Crystal, Space group, System, experimental value, Method, Remark, Result
Ag₄CaSi₂, Cmmm, -, -, r²SCAN, -, reflectivity at 450 nm 49 %; reflectivity at 550 nm 52 %; reflectivity at 633 nm 56 %; reflectivity at 650 nm 56 %
CrNi₂Pd, P4/mmm, -, -, r²SCAN, -, real permittivity ε′ at 633 nm -12; absorptive part ε2 of the complex permittivity for 633 nm light 31
AlGaSrTe₄, P4/nbm, -, -, r²SCAN+D3(BJ)-ATM, doubtful, average high-frequency dielectric constant 7.217; static refractive index n(0) averaged over directions 2.687
Ge₂S₅Sb₂, P-3m1, -, -, r²SCAN with spin–orbit coupling, "The undoped crystal's own electrons and holes change the coefficient by 10 μV/K or more up to 10²⁰ per cm³ at 300 K, up to 10²⁰ at 600 K and up to 10²¹ at 900 K, and the second set's often at heavier doping and lower temperature too. Those values, of which some even have their sign reversed, hang on the overlap, and on giving electrons and holes the same relaxation time. r2SCAN can close a real gap. HSE06 gives these bands a gap of 0.07 eV", undoped electrical conductivity over relaxation time along the a axis at room temperature 10 ×10¹⁸ per Ω m s; undoped electrical conductivity over relaxation time along the a axis at 600 K 16 ×10¹⁸ per Ω m s; undoped electrical conductivity over relaxation time along the a axis at 900 K 21 ×10¹⁸ per Ω m s; intrinsic c-axis conductivity per unit relaxation time (σc/τ) at room temperature 6.4 ×10¹⁸ per Ω m s; intrinsic c-axis conductivity per unit relaxation time (σc/τ) at T = 600 K 7.2 ×10¹⁸ per Ω m s; intrinsic c-axis conductivity per unit relaxation time (σc/τ) at T = 900 K 7.7 ×10¹⁸ per Ω m s
CuK₅O₂S, P4/mmm, -, -, r²SCAN+rVV10 shifted to the HSE06 gap, -, n(0) 1.72; high-frequency dielectric constant 2.95; refractive index at 589 nm 1.78; long-wavelength refractive-index anisotropy 0.022; birefringence at a wavelength of 589 nm 0.028; νd 16
Ta2Fe3Pt4, C2/m, -, -, r²SCAN, -, average Bader charge of Ta 1.48 e; average Bader charge of Fe 0.40 e; average Bader charge of Pt -1.04 e
ScCo2Si, Fm-3m, -, -, r²SCAN, -, E_form -0.53 eV atom⁻¹
B20 MnSi, -, -, a = 4.56 Å, GGA-PBE, -, unit-cell edge length a 4.519 Å
Hf2MnZn6, P-3m1, -, -, r²SCAN, -, Fermi-level DOS including spin-orbit effects 0.53 per eV per atom; E_coh with spin-orbit coupling 2.86 eV atom⁻¹
MgSb2F12, P-1, -, -, r²SCAN and r²SCAN+rVV10, -, "ωLO,max 729 cm^-1"
YScCu2Ga2, P-3m1, "Pb substituting for Ga, 1 in 12", -, HSE, -, D(E) averaged from about 0.4 eV below to about 0.4 eV above EF 0.373 states/eV per atom
LaPd₄Y, F-43m, -, -, r²SCAN, -, plasma energy ħω_p 2.88 eV; root-mean-square Fermi velocity 4.79 ×10⁵ m/s; ρλ 30.4 ×10⁻¹⁶ Ω m²
Se₃Sn₂ (100), Pnma, "top layer Sn (out of SnSe), then Se (out of SnSe), Se, Sn (out of SnSe), Se (out of SnSe) and SnSe", -, r²SCAN+rVV10, -, calculated electronic band gap of the surface 0.35 eV
Pmn21 Cu2HgSiSe4(010) on Cmcm BaZnOS(001), -, -, -, r²SCAN+rVV10, -, W_sep 0.49 J m⁻²; closest atomic contact across the interface 2.26 Å; interface dipole barrier 0.65 eV
As₂CoF₁₂, P-1, -, -, HSE, -, calculated band-gap energy 5.24 eV
layered LiMoO₂, R-3m, at p = 6 GPa, -, r²SCAN, -, lowest optical phonon frequency at Γ (imaginary shown as negative) 295.3 cm^-1
LaRuPdGe2, I-4m2, -, -, r²SCAN, -, E_form -0.77 eV atom⁻¹
CoF₉Rb₃Zn₂, P-3m1, -, -, r²SCAN+U, -, 4p orbital population per Rb atom (occupied states) 6.0; normalized first moment of the occupied Rb 4p projected density of states about the VBM -8.38 eV; 3d orbital population per Zn atom (occupied states) 10; normalized first moment of the occupied Zn 3d projected density of states about the VBM -4.10 eV; 3d orbital population per Co atom (occupied states) 7.1; normalized first moment of the occupied Co 3d projected density of states about the VBM -2.08 eV
AlMn₃Ta₂, P4/mmm, -, -, PET-OMat-S (machine-learned potential), -, G_VRH 90.35 GPa; isotropic Young's modulus in the Voigt–Reuss–Hill (VRH) scheme 232.9 GPa; second-order elastic constant C11 308.4 GPa; second-order elastic constant C12 122.0 GPa; second-order elastic constant C13 117.5 GPa; second-order elastic constant C33 322.1 GPa
FH₃Mg₂, Cmcm, -, -, r²SCAN, -, electron effective mass m* 0.54 m0
Sc3IrPd2, Cmmm, -, -, r²SCAN, -, Fermi-level DOS including spin-orbit effects 0.55 per eV per atom
CuLu₂O₁₄S₂Te₂, P-1, -, -, r²SCAN+U, -, S quadrupolar coupling magnitude 2.75 MHz; max. NQR freq. (S) 1.38 MHz
C₄O₄Ru, Ibam, p-type carriers, -, HSE06 with spin–orbit coupling, -, thermoelectric power (TEP) at 900 K with doping of 1e+18 per cubic centimetre 757 uV/K; thermoelectric power (TEP) at 900 K with doping of 1e+19 per cubic centimetre 558 uV/K; thermoelectric power (TEP) at 900 K with doping of 1e+20 per cubic centimetre 360 uV/K; thermoelectric power (TEP) at 900 K with doping of 1e+21 per cubic centimetre 158 uV/K
Tl2CaMgCl6, C2/m, -, -, r²SCAN+rVV10 shifted to the HSE06 gap, -, energy at which direct absorption first reaches 1 per micrometre 5.12 eV; calculated absorption onset energy minus bandgap 0.10 eV; energy at which direct absorption first reaches 10 per micrometre 5.66 eV; direct-transition absorption coefficient α(589 nm) 0.00 per μm; limiting efficiency of a 0.5-micrometre-thick solar cell based on the direct absorption spectrum 0.0 %